## Nb2PtCo3 [R-3m], +1% uniaxial strain along [1-100]
MACE-MPA-0 (machine-learned potential) results
energy relative to the unstrained cell: 0.926 meV/atom
uniaxial stress, positive in tension: 2.153 GPa

## La1 Lu1 O8 V2 [I-4m2], +1% (001) biaxial strain, out-of-plane dimension fixed
rMS-RPBEl results
energy relative to the unstrained cell: 1.504 meV/atom
mean in-plane stress, positive in tension: 2.220 GPa